Simulation summary

According to r2SCAN meta-GGA, orthorhombic P1 Si6 in #62 has a bulk modulus K of 96 GPa.
At the PET-OMat-S (machine-learned potential) level, orthorhombic Co1 Ru1 in #51 shows a bulk modulus K of 229 GPa.
At the r2SCAN meta-GGA level, orthorhombic Al3 Au2 Hf1 Rh1 Zr2 in #38 shows a bulk modulus K of 153 GPa.
At the GGA-PBEsol level, tetragonal N4 Sc6 Si1 in #139 shows a bulk modulus K of 154 GPa.